{"compound": "NaNbO3 (sodium metaniobate)", "space_group": "P4mm, tetragonal", "method": "r2SCAN", "unit cell volume [Å³]": 62.24, "number of atoms in the cell": 5}
{"compound": "Co2NiPt2Cu", "space_group": "I4/mmm, tetragonal", "method": "PBEsol", "conventional cell volume (Z = 4) [Å³]": 294.9, "volume per atom [Å³]": 12.29}